{"compound": "Sr₂PtTiO₅", "space_group": "Pmm2", "method": "hybrid DFT (HSE06)", "volume of the unit cell [Å³]": 119.1, "number of formula units Z": 1}
{"compound": "K4OBr2", "space_group": "I4/mmm", "method": "DFT (r2SCAN)", "volume of the unit cell [Å³]": 436.9, "number of formula units Z": 2}
{"compound": "A15 Nb₃Pb", "space_group": "Pm3̄n", "method": "DFT (r2SCAN)", "volume of the unit cell [Å³]": 153.2, "number of atoms in the cell": 8, "volume per atom [Å³]": 19.15}
{"compound": "MgPd₂Zn₃", "space_group": "P6/mmm", "method": "HISS+SOC", "volume of the unit cell [Å³]": 97.57, "number of formula units Z": 1, "volume per atom [Å³]": 16.26}
{"compound": "GaAlAs₂", "space_group": "Cc", "method": "GFN1-xTB (tight binding)", "volume of the unit cell [Å³]": 729.5, "number of formula units Z": 8}
{"compound": "Mg₄GeN₄", "space_group": "P1̄", "method": "DFT (r2SCAN)", "volume of the unit cell (18 atoms) [Å³]": 207.4}
{"compound": "Pt₃In₂Cu", "space_group": "P3̄m1", "method": "DFT (r2SCAN)", "volume of the unit cell (6 atoms) [Å³]": 100.7}
{"compound": "double perovskite Ca₃WO₆", "method": "SCAN", "volume of the unit cell [Å³]": 254.8, "number of formula units Z": 2}
{"compound": "In₃PAs₂", "space_group": "Imm2", "method": "DFT (r2SCAN)", "volume of the unit cell (Z = 2) [Å³]": 330.5}
{"compound": "TiAl3-type TaGa₃", "method": "PET-OMat-S (machine-learned potential)", "volume of the unit cell (Z = 2) [Å³]": 128.2}
{"compound": "WSSe", "space_group": "R3m", "method": "PET-OMat-S+D3(BJ) (machine-learned potential)", "volume of the unit cell (hexagonal axes) [Å³]": 168.5, "number of atoms in the cell": 9}
{"compound": "MgFeO3", "space_group": "R3", "method": "r²SCAN+U", "volume of the unit cell (hexagonal axes, Z = 6) [Å³]": 294.0}